Calculated properties

Within r2SCAN with HSE06 band edges, a Li atom occupying a Ca lattice site in Ca5 O6 Sr1 (C2/m, no. 12) (Wyckoff site 4h, x = 0, y = 0.17, z = 0.5) (remark: further charges may be stable) is found to have a zero-phonon transition energy for electron capture by the q = 0 defect of 4.27 eV, an E_rel (e⁻ capture at q = 0) of 1.05 eV, a mean phonon energy ħω for electron capture at q = 0 of 46 meV, a lower-bound estimate of the Huang–Rhys parameter S for electron trapping in charge state 0 of 23.0, a classical electron capture barrier for charge state 0 of 2.48 eV and an emission peak energy for radiative electron capture in charge state 0 of 3.22 eV.

Within r2SCAN+rVV10 with HSE06 band edges, a Mn atom occupying a Th lattice site in thorium nitride bromide (P4/nmm, no. 129) (remark: further charges may be stable) is found to have a zero-phonon line (ZPL) for hole capture at q = -2 of 2.84 eV, a relaxation energy for hole capture in charge state -2 of 0.80 eV, an average vibrational quantum for hole capture by a center of charge -2 of 60 meV, a lower-bound Huang-Rhys factor for capture of a hole by the defect with charge -2 of 13.3 and an Eem (radiative h⁺ capture, initial charge -2) of 2.04 eV.

Within DFT-HSE06, a Fe atom occupying an In lattice site in tetragonal silver indium sulfide is found to have a zero-phonon line (ZPL) for hole capture at q = -1 of 0.99 eV, a relaxation energy for hole capture in charge state -1 of 0.23 eV, an average vibrational quantum for hole capture by a center of charge -1 of 38 meV and an Eem (radiative h⁺ capture, initial charge -1) of 0.76 eV.

Within r2SCAN+rVV10 with HSE06 band edges, a Se-site vacancy in ordered AgAlTe1.5Se0.5 (C2, no. 5) is found to have a zero-phonon line (ZPL) for hole capture at q = -1 of 1.47 eV, a relaxation energy for hole capture in charge state -1 of 0.20 eV, an average vibrational quantum for hole capture by a center of charge -1 of 20 meV, a lower-bound Huang-Rhys factor for capture of a hole by the defect with charge -1 of 10.1, a classical barrier ΔEb for non-radiative hole capture in the -1 charge state of 2.04 eV and an Eem (radiative h⁺ capture, initial charge -1) of 1.28 eV.

Within r2SCAN with HSE06 band edges, Ge vacancy in SrGeTeO6 (P312) is found to have a zero-phonon line (ZPL) for hole capture at q = -1 of 2.77 eV, a relaxation energy for hole capture in charge state -1 of 1.66 eV, an Eem (radiative h⁺ capture, initial charge -1) of 1.11 eV and a 300 K emission peak width (FWHM) for capture of a VBM hole by the -1 charge state of 0.72 eV.

Within r2SCAN with HSE06 band edges, a Li atom occupying a Zn lattice site in monoclinic zinc tungstate is found to have a zero-phonon transition energy for electron capture by the q = 0 defect of 3.73 eV, an E_rel (e⁻ capture at q = 0) of 1.18 eV, a mean phonon energy ħω for electron capture at q = 0 of 58 meV, a lower-bound estimate of the Huang–Rhys parameter S for electron trapping in charge state 0 of 20.4, a classical electron capture barrier for charge state 0 of 1.37 eV and an emission peak energy for radiative electron capture in charge state 0 of 2.55 eV.

A Dy atom occupying a Cu lattice site in Cu2 Mg1 Se3 Si1 Te1 (Cm, no. 8) was studied in r2SCAN with HSE06 band edges (remark: further charges may be stable), where its zero-phonon line (ZPL) for hole capture at q = 0 equals 1.13 eV, its relaxation energy for hole capture in charge state 0 equals 0.50 eV, its average vibrational quantum for hole capture by a center of charge 0 equals 19 meV, its lower-bound Huang-Rhys factor for capture of a hole by the defect with charge 0 equals 26.1, its classical barrier ΔEb for non-radiative hole capture in the 0 charge state equals 0.20 eV and its Eem (radiative h⁺ capture, initial charge 0) equals 0.63 eV.

Antisite Ni on the Cu sublattice in Cu1 Ni1 S3 Sb1 (P2_12_12_1, no. 19) was studied in r2SCAN with HSE06 band edges, where its zero-phonon transition energy for electron capture by the q = +1 defect equals 0.71 eV, its E_rel (e⁻ capture at q = +1) equals 0.08 eV, its emission peak energy for radiative electron capture in charge state +1 equals 0.63 eV and its emission linewidth at 300 K for electron capture by the +1 charge state equals 0.15 eV.

Within r2SCAN+rVV10 with HSE06 band edges, Sn on Cu's site in CuAlSnSe4 (I-4) (remark: further charges may be stable) is found to have a zero-phonon transition energy for electron capture by the q = +2 defect of 1.18 eV, an E_rel (e⁻ capture at q = +2) of 0.44 eV, a mean phonon energy ħω for electron capture at q = +2 of 22 meV, a classical electron capture barrier for charge state +2 of 0.31 eV, an emission peak energy for radiative electron capture in charge state +2 of 0.74 eV and an emission linewidth at 300 K for electron capture by the +2 charge state of 0.37 eV.

Within r2SCAN+rVV10 with HSE06 band edges, a Mg-site vacancy in In2 Mg2 Se5 (P-3m1, no. 164) is found to have a zero-phonon transition energy for electron capture by the q = -1 defect of 0.44 eV, an E_rel (e⁻ capture at q = -1) of 0.41 eV, a mean phonon energy ħω for electron capture at q = -1 of 26 meV, a lower-bound estimate of the Huang–Rhys parameter S for electron trapping in charge state -1 of 16.0 and a classical electron capture barrier for charge state -1 of 0.00 eV.

Within r2SCAN+rVV10 with HSE06 band edges, antisite Cd on the Ho sublattice in Cd1 Cs1 Ho1 Te3 (Cmcm, no. 63) (remark: further charges may be stable) is found to have a zero-phonon transition energy for electron capture by the q = 0 defect of 1.77 eV, an E_rel (e⁻ capture at q = 0) of 0.69 eV, a mean phonon energy ħω for electron capture at q = 0 of 11 meV, a lower-bound estimate of the Huang–Rhys parameter S for electron trapping in charge state 0 of 60.8, a classical electron capture barrier for charge state 0 of 0.42 eV and an emission peak energy for radiative electron capture in charge state 0 of 1.08 eV.

Antisite Se on the Zn sublattice in ordered Mg0.25Zn0.75Se (I-42m, no. 121) (on the 2b lattice site at 0, 0, 0.5) was studied in r2SCAN with HSE06 band edges, where its zero-phonon line (ZPL) for hole capture at q = -1 equals 1.85 eV, its relaxation energy for hole capture in charge state -1 equals 0.87 eV, its Eem (radiative h⁺ capture, initial charge -1) equals 0.98 eV and its 300 K emission peak width (FWHM) for capture of a VBM hole by the -1 charge state equals 0.51 eV.

A Nb atom occupying a Ti lattice site in O3 Sn1 Ti1 (P2_1/m, no. 11) was studied in r2SCAN+rVV10 with HSE06 band edges, where its zero-phonon line (ZPL) for hole capture at q = 0 equals 2.20 eV, its relaxation energy for hole capture in charge state 0 equals 0.82 eV, its average vibrational quantum for hole capture by a center of charge 0 equals 70 meV, its lower-bound Huang-Rhys factor for capture of a hole by the defect with charge 0 equals 11.8, its classical barrier ΔEb for non-radiative hole capture in the 0 charge state equals 0.58 eV and its Eem (radiative h⁺ capture, initial charge 0) equals 1.38 eV.

Within r2SCAN with HSE06 band edges, a H interstitial defect in cubic double perovskite strontium aluminum niobate is found to have a zero-phonon line (ZPL) for hole capture at q = 0 of 3.71 eV, a relaxation energy for hole capture in charge state 0 of 0.91 eV, an average vibrational quantum for hole capture by a center of charge 0 of 84 meV, a lower-bound Huang-Rhys factor for capture of a hole by the defect with charge 0 of 10.8, a classical barrier ΔEb for non-radiative hole capture in the 0 charge state of 2.13 eV and an Eem (radiative h⁺ capture, initial charge 0) of 2.79 eV.

Antisite Cu on the Bi sublattice in Bi1 Cu1 O8 W2 (P-1, no. 2) was studied in r2SCAN with HSE06 band edges (remark: further charges may be stable), where its zero-phonon transition energy for electron capture by the q = -1 defect equals 1.44 eV, its E_rel (e⁻ capture at q = -1) equals 0.26 eV, its emission peak energy for radiative electron capture in charge state -1 equals 1.19 eV and its emission linewidth at 300 K for electron capture by the -1 charge state equals 0.27 eV.

A Zr atom occupying an Y lattice site in Ag1 Ba1 Te3 Y1 (Cmcm, no. 63) was studied in r2SCAN+rVV10 with HSE06 band edges (remark: further charges may be stable), where its zero-phonon line (ZPL) for hole capture at q = 0 equals 0.84 eV, its relaxation energy for hole capture in charge state 0 equals 0.21 eV, its average vibrational quantum for hole capture by a center of charge 0 equals 15 meV, its lower-bound Huang-Rhys factor for capture of a hole by the defect with charge 0 equals 14.2, its classical barrier ΔEb for non-radiative hole capture in the 0 charge state equals 0.48 eV and its Eem (radiative h⁺ capture, initial charge 0) equals 0.64 eV.

A Zr self-interstitial in baddeleyite (zirconia) was studied in DFT-HSE06 (remark: further charges may be stable), where its zero-phonon line (ZPL) for hole capture at q = +3 equals 2.92 eV, its relaxation energy for hole capture in charge state +3 equals 0.79 eV, its Eem (radiative h⁺ capture, initial charge +3) equals 2.12 eV and its 300 K emission peak width (FWHM) for capture of a VBM hole by the +3 charge state equals 0.60 eV.

Within DFT-HSE06, a Sn atom occupying a Se lattice site in 2H-tungsten diselenide (P6_3/mmc, no. 194) is found to have a zero-phonon transition energy for electron capture by the q = 0 defect of 0.86 eV, an E_rel (e⁻ capture at q = 0) of 0.13 eV, a mean phonon energy ħω for electron capture at q = 0 of 16 meV, a lower-bound estimate of the Huang–Rhys parameter S for electron trapping in charge state 0 of 8.4, a classical electron capture barrier for charge state 0 of 0.98 eV and an emission peak energy for radiative electron capture in charge state 0 of 0.73 eV.

Within r2SCAN+rVV10 with HSE06 band edges, a F atom occupying a S lattice site in Nb2 S9 (P-1, no. 2) (2i site at (0.4, 0.09, 0.21)) is found to have a zero-phonon transition energy for electron capture by the q = 0 defect of 1.34 eV, an E_rel (e⁻ capture at q = 0) of 0.20 eV, a mean phonon energy ħω for electron capture at q = 0 of 34 meV, a lower-bound estimate of the Huang–Rhys parameter S for electron trapping in charge state 0 of 5.9, a classical electron capture barrier for charge state 0 of 1.61 eV and an emission peak energy for radiative electron capture in charge state 0 of 1.14 eV.

Antisite Mg on the Si sublattice in β-NaFeO2-type magnesium silicon nitride was studied in r2SCAN with HSE06 band edges, where its zero-phonon transition energy for electron capture by the q = -1 defect equals 3.42 eV, its E_rel (e⁻ capture at q = -1) equals 0.71 eV, its mean phonon energy ħω for electron capture at q = -1 equals 82 meV, its lower-bound estimate of the Huang–Rhys parameter S for electron trapping in charge state -1 equals 8.6, its classical electron capture barrier for charge state -1 equals 2.60 eV and its emission peak energy for radiative electron capture in charge state -1 equals 2.71 eV.

Within r2SCAN+rVV10 with HSE06 band edges, a Cd self-interstitial in hexagonal cadmium telluride (remark: further charges may be stable) is found to have a zero-phonon transition energy for electron capture by the q = +2 defect of 0.85 eV, an E_rel (e⁻ capture at q = +2) of 0.20 eV, a mean phonon energy ħω for electron capture at q = +2 of 14 meV, a lower-bound estimate of the Huang–Rhys parameter S for electron trapping in charge state +2 of 13.9, a classical electron capture barrier for charge state +2 of 0.52 eV and an emission peak energy for radiative electron capture in charge state +2 of 0.65 eV.

Within r2SCAN with HSE06 band edges, a W atom occupying a Ta lattice site in N3 Sr2 Ta1 (Cmc2_1, no. 36) (remark: further charges may be stable) is found to have a zero-phonon line (ZPL) for hole capture at q = 0 of 2.65 eV, a relaxation energy for hole capture in charge state 0 of 0.81 eV, an average vibrational quantum for hole capture by a center of charge 0 of 68 meV, a lower-bound Huang-Rhys factor for capture of a hole by the defect with charge 0 of 11.9, a classical barrier ΔEb for non-radiative hole capture in the 0 charge state of 1.05 eV and an Eem (radiative h⁺ capture, initial charge 0) of 1.84 eV.

Within r2SCAN with HSE06 band edges, antisite Ga on the As sublattice in zinc-blende gallium arsenide (remark: further charges may be stable) is found to have a zero-phonon transition energy for electron capture by the q = 0 defect of 0.85 eV, an E_rel (e⁻ capture at q = 0) of 0.13 eV, a mean phonon energy ħω for electron capture at q = 0 of 26 meV, a lower-bound estimate of the Huang–Rhys parameter S for electron trapping in charge state 0 of 5.0, a classical electron capture barrier for charge state 0 of 1.02 eV and an emission peak energy for radiative electron capture in charge state 0 of 0.72 eV.

Within r2SCAN with HSE06 band edges, a N atom occupying an O lattice site in Ge1 O5 Pb3 (P2_1, no. 4) (2a site at (0.33, 0.09, 0.31)) is found to have a zero-phonon transition energy for electron capture by the q = 0 defect of 2.31 eV, an E_rel (e⁻ capture at q = 0) of 0.82 eV, a mean phonon energy ħω for electron capture at q = 0 of 40 meV, a lower-bound estimate of the Huang–Rhys parameter S for electron trapping in charge state 0 of 20.4, a classical electron capture barrier for charge state 0 of 0.67 eV and an emission peak energy for radiative electron capture in charge state 0 of 1.49 eV.

Within r2SCAN with HSE06 band edges, a Mn atom occupying an Y lattice site in orthorhombic yttrium orthoaluminate is found to have a zero-phonon transition energy for electron capture by the q = 0 defect of 5.03 eV, an E_rel (e⁻ capture at q = 0) of 1.85 eV, a mean phonon energy ħω for electron capture at q = 0 of 59 meV, a lower-bound estimate of the Huang–Rhys parameter S for electron trapping in charge state 0 of 31.1, a classical electron capture barrier for charge state 0 of 1.37 eV and an emission peak energy for radiative electron capture in charge state 0 of 3.18 eV.

An O-site vacancy in Mo1 O7 Te1 Zn2 (P2_1, no. 4) (2a site at (0.25, 0.99, 0.05)) was studied in r2SCAN with HSE06 band edges, where its zero-phonon line (ZPL) for hole capture at q = 0 equals 2.60 eV, its relaxation energy for hole capture in charge state 0 equals 1.33 eV, its average vibrational quantum for hole capture by a center of charge 0 equals 37 meV, its classical barrier ΔEb for non-radiative hole capture in the 0 charge state equals 0.30 eV, its Eem (radiative h⁺ capture, initial charge 0) equals 1.27 eV and its 300 K emission peak width (FWHM) for capture of a VBM hole by the 0 charge state equals 0.67 eV.

A Mg atom occupying an In lattice site in As1 In1 Li4 O6 (C2, no. 5) was studied in r2SCAN with HSE06 band edges (remark: further charges may be stable), where its zero-phonon transition energy for electron capture by the q = 0 defect equals 3.66 eV, its E_rel (e⁻ capture at q = 0) equals 1.32 eV, its mean phonon energy ħω for electron capture at q = 0 equals 68 meV, its lower-bound estimate of the Huang–Rhys parameter S for electron trapping in charge state 0 equals 19.5, its classical electron capture barrier for charge state 0 equals 1.03 eV and its emission peak energy for radiative electron capture in charge state 0 equals 2.33 eV.

A Si self-interstitial in Ca5 N6 Si2 (C2/m, no. 12) was studied in r2SCAN with HSE06 band edges, where its zero-phonon line (ZPL) for hole capture at q = 0 equals 2.05 eV, its relaxation energy for hole capture in charge state 0 equals 0.64 eV, its average vibrational quantum for hole capture by a center of charge 0 equals 70 meV, its lower-bound Huang-Rhys factor for capture of a hole by the defect with charge 0 equals 9.2, its classical barrier ΔEb for non-radiative hole capture in the 0 charge state equals 0.76 eV and its Eem (radiative h⁺ capture, initial charge 0) equals 1.40 eV.

Antisite Mo on the Bi sublattice in Bi10 Mo3 O24 (C2, no. 5) (4c site (0.24, 0.48, 0.81)) was studied in r2SCAN with HSE06 band edges (remark: From another starting structure this defect rearranged the whole cell, so a lower form exists, its energies are upper limits, and its levels may be wrong), where its zero-phonon line (ZPL) for hole capture at q = 0 equals 2.51 eV, its relaxation energy for hole capture in charge state 0 equals 0.87 eV, its average vibrational quantum for hole capture by a center of charge 0 equals 63 meV, its classical barrier ΔEb for non-radiative hole capture in the 0 charge state equals 0.76 eV, its Eem (radiative h⁺ capture, initial charge 0) equals 1.63 eV and its 300 K emission peak width (FWHM) for capture of a VBM hole by the 0 charge state equals 0.60 eV.

Antisite Te on the Hg sublattice in Cd2 Hg1 Te3 (Cmc2_1, no. 36) was studied in r2SCAN+rVV10 with HSE06 band edges, where its zero-phonon transition energy for electron capture by the q = +1 defect equals 0.81 eV, its E_rel (e⁻ capture at q = +1) equals 0.45 eV, its mean phonon energy ħω for electron capture at q = +1 equals 13 meV, its classical electron capture barrier for charge state +1 equals 0.07 eV, its emission peak energy for radiative electron capture in charge state +1 equals 0.37 eV and its emission linewidth at 300 K for electron capture by the +1 charge state equals 0.36 eV.

A Hf self-interstitial in hafnium tetraiodide (C2/c, no. 15) was studied in r2SCAN+rVV10 with HSE06 band edges (remark: further charges may be stable), where its zero-phonon line (ZPL) for hole capture at q = +1 equals 1.51 eV, its relaxation energy for hole capture in charge state +1 equals 0.76 eV, its average vibrational quantum for hole capture by a center of charge +1 equals 11 meV, its lower-bound Huang-Rhys factor for capture of a hole by the defect with charge +1 equals 68.9, its classical barrier ΔEb for non-radiative hole capture in the +1 charge state equals 0.19 eV and its Eem (radiative h⁺ capture, initial charge +1) equals 0.76 eV.

Within r2SCAN+rVV10 with HSE06 band edges, a Co atom occupying a Mg lattice site in ordered Mg0.4Cd0.2Zn0.4Te (I-4m2, no. 119) is found to have a zero-phonon line (ZPL) for hole capture at q = -1 of 1.70 eV, a relaxation energy for hole capture in charge state -1 of 0.17 eV, an average vibrational quantum for hole capture by a center of charge -1 of 23 meV, a lower-bound Huang-Rhys factor for capture of a hole by the defect with charge -1 of 7.5, a classical barrier ΔEb for non-radiative hole capture in the -1 charge state of 3.40 eV and an Eem (radiative h⁺ capture, initial charge -1) of 1.53 eV.